{"formula": "TiTaWCu", "sg": "F-43m, No. 216", "xc": "SCAN+rVV10", "unit-cell volume [Å³]": 243.8, "number of atoms in the cell": 16, "volume per atom [Å³]": 15.24}
{"formula": "Th2Te5", "sg": "P42/nmc, No. 137", "xc": "r2SCAN+rVV10", "volume of the unit cell [Å³]": 430.1, "number of formula units Z": 2, "volume per atom [Å³]": 30.72}
{"formula": "Ba4N", "sg": "P-1, No. 2", "xc": "r2SCAN+rVV10", "unit cell volume (10 atoms) [Å³]": 482.2}
{"formula": "ordered Cd0.5Zn0.5GeP2", "sg": "I-4, No. 82", "xc": "DFT (r2SCAN)", "unit cell volume [Å³]": 338.4, "number of atoms in the cell": 16}
{"formula": "Zr3PtNi2Zn3", "sg": "P-62m, No. 189", "xc": "AM05", "cell volume V [Å³]": 140.0, "number of formula units Z": 1, "volume per atom [Å³]": 15.55}
{"formula": "HfTi3O8", "sg": "P1, No. 1", "xc": "DFT-PBE", "unit cell volume [Å³]": 148.4, "number of formula units Z": 1}
{"formula": "cubic perovskite CsCaCl3", "sg": "Pm-3m", "xc": "DFT (LDA)", "unit cell volume (Z = 1) [Å³]": 144.2}
{"formula": "ordered Ge0.5Sn0.5O2", "sg": "P-6m2, No. 187", "xc": "DFT (r2SCAN)", "conventional cell volume (12 atoms) [Å³]": 293.4, "volume per atom [Å³]": 24.45}
{"formula": "Hf2SnS2Se4", "sg": "P3m1, No. 156", "xc": "PET-OMat-S+D3(BJ) (machine-learned potential)", "unit cell volume [Å³]": 214.1, "number of atoms in the cell": 9, "volume per atom [Å³]": 23.79}
{"formula": "CoRuWTe6", "sg": "P63mc", "xc": "r2SCAN+rVV10", "volume of the unit cell [Å³]": 443.0, "number of formula units Z": 2}
{"formula": "SrLa3Co2O8", "sg": "Cm, No. 8", "xc": "r2SCAN+U", "cell volume V [Å³]": 371.6, "number of atoms in the cell": 28, "volume per atom [Å³]": 13.27}
{"formula": "CdGaAsO", "sg": "Pca21, No. 29", "xc": "r2SCAN+rVV10", "unit-cell volume [Å³]": 290.4, "number of formula units Z": 4}
{"formula": "Cd2CoSn", "sg": "P63/mmc", "xc": "DFT-PBEsol", "conventional cell volume (8 atoms) [Å³]": 146.4}
{"formula": "Mg2Co3Ni3C2", "sg": "P4mm", "xc": "MACE-MPA-0 (machine-learned potential)", "unit cell volume [Å³]": 108.8, "number of formula units Z": 1, "volume per atom [Å³]": 10.88}
{"formula": "La5AgAl2", "sg": "I4/mcm", "xc": "DFT (r2SCAN)", "cell volume V [Å³]": 1001, "number of formula units Z": 4}
{"formula": "LiBaAgSiTe4", "sg": "I-4", "xc": "HSE06+D3", "conventional cell volume (16 atoms) [Å³]": 471.5}
{"formula": "Ba3SrCu2Se4", "sg": "P21/m, No. 11", "xc": "DFT (r2SCAN)", "unit-cell volume [Å³]": 2456, "number of formula units Z": 8}
{"formula": "CsI", "sg": "P63/mmc, No. 194", "xc": "DFT-PBE", "unit cell volume [Å³]": 299.2, "number of atoms in the cell": 4}
{"formula": "TaVCN", "sg": "P-3m1, No. 164", "xc": "DFT (LDA)", "unit cell volume (8 atoms) [Å³]": 78.51}
{"formula": "WPt8", "sg": "I4/mmm, No. 139", "xc": "PET-OMat-S (machine-learned potential)", "unit cell volume (18 atoms) [Å³]": 280.2, "volume per atom [Å³]": 15.56}
{"formula": "ordered Cd0.75Hg0.25Te", "sg": "Fmm2, No. 42", "xc": "DFT-PBEsol", "remark": "doubtful: it relaxed to a cell whose proportions differ from the given one's by over 8%", "cell volume (32 atoms) [Å³]": 1098}
{"formula": "NbWS4", "sg": "Cm, No. 8", "xc": "PBE+D3(BJ)", "unit cell volume [Å³]": 213.4, "number of formula units Z": 2}
{"formula": "SiBi4Se7", "sg": "P-3m1, No. 164", "xc": "r2SCAN+rVV10", "unit cell volume [Å³]": 330.1, "number of atoms in the cell": 12}
{"formula": "CrCo2In", "sg": "I4/mmm, No. 139", "xc": "hybrid DFT (HSE06)", "remark": "doubtful", "unit cell volume (8 atoms) [Å³]": 126.0}